Simulation summary

RhPb in P6/mmm
functional: PBE0
cell volume (6 atoms): 124.0 Å³
volume per atom: 20.66 Å³

C15H14O2 in P-1
functional: r²SCAN+rVV10
cell volume (Z = 2): 549.3 Å³

GdInBr6 in C2
functional: r²SCAN+rVV10
cell volume: 526.9 Å³
number of formula units Z: 2

TiSb in Fm-3m
functional: PBE
cell volume: 175.2 Å³
number of formula units Z: 4
volume per atom: 21.91 Å³

Cs4MgAs2 in R-3m
functional: PET-OMAD-S+D3(BJ) (machine-learned potential)
cell volume (hexagonal axes, Z = 3): 917.4 Å³

CaZrB4 in P6/mmm
functional: BEEF-vdW
cell volume: 67.24 Å³
number of atoms in the cell: 6
volume per atom: 11.21 Å³

ScNi2Si2 in I4/mmm
functional: r²SCAN
cell volume: 137.4 Å³
number of atoms in the cell: 10
volume per atom: 13.74 Å³

NiCu2Zn2 in Cmmm
functional: r²SCAN
cell volume: 122.1 Å³
number of formula units Z: 2

MnCoNiTl in F-43m
functional: HSE06
cell volume (Z = 4): 238.8 Å³

MoTeBr in F-43m
functional: vdW-DF
cell volume: 1323 Å³
number of formula units Z: 16
volume per atom: 27.57 Å³

Ti3PtN in Pmmm
functional: HSE06
cell volume (5 atoms): 66.89 Å³

La3Ni2Al2 in Pbcm
functional: r²SCAN
cell volume (Z = 4): 645.7 Å³

SiC in P6_222
functional: r²SCANh
cell volume: 57.18 Å³
number of atoms in the cell: 6
volume per atom: 9.530 Å³

KNaGa2O4 in C2/m
functional: SevenNet-0 (machine-learned potential)
cell volume: 189.3 Å³
number of formula units Z: 2

ZrWMo2Si4 in Pmm2
functional: PBE
cell volume: 125.7 Å³
number of atoms in the cell: 8

NiP in Cmcm
functional: OFR2
cell volume (Z = 4): 96.48 Å³

TiFe6Zn2Ga4 in Immm
functional: r²SCAN
cell volume (Z = 2): 353.9 Å³

Li2Cu2O3 in C2/m
functional: r²SCAN
cell volume (Z = 2): 134.0 Å³

L21 Pd2MnGe
functional: r²SCAN
cell volume: 237.1 Å³
number of formula units Z: 4

Fe2PtMn9 in P4/mmm
functional: LDA
cell volume (Z = 1): 125.0 Å³
volume per atom: 10.41 Å³

KAgTeCl6 in P312
functional: r²SCAN+rVV10
cell volume (Z = 1): 266.6 Å³
volume per atom: 29.62 Å³

CrBS3 in R-3c
functional: r²SCAN
cell volume (hexagonal axes, 30 atoms): 486.6 Å³

Cu2SiS3 in Cmc2_1
functional: PBEsol
cell volume: 409.4 Å³
number of atoms in the cell: 24

InGaScAlO6 in Cm
functional: PBE
cell volume: 246.0 Å³
number of formula units Z: 2
volume per atom: 12.30 Å³

RuNiCuAl3 in Cmcm
functional: SevenNet-0 (machine-learned potential)
remark: doubtful: it relaxed to a cell whose proportions differ from the given one's by over 8%
cell volume: 317.8 Å³
number of formula units Z: 4
volume per atom: 13.24 Å³

BaZr2Ir3Al3 in P4/nmm
functional: r²SCAN
cell volume (Z = 2): 364.3 Å³

YCoC in P4_2/mmc
functional: PBE
cell volume (Z = 2): 91.20 Å³

Dy4Cr3Si6 in R-3m
functional: PBE
cell volume (hexagonal axes, 39 atoms): 861.5 Å³

HfThSi2O8 in I-4m2
functional: MS1
cell volume (24 atoms): 290.5 Å³
volume per atom: 12.10 Å³

Hf3MoCN3 in Amm2
functional: MACE-MPA-0 (machine-learned potential)
cell volume (16 atoms): 184.1 Å³

Mg2VO3 in C2/m
functional: HSE06
cell volume: 227.5 Å³
number of atoms in the cell: 24

C13H17N3O in P2_1
functional: r²SCAN+rVV10
cell volume: 579.4 Å³
number of atoms in the cell: 68
volume per atom: 8.520 Å³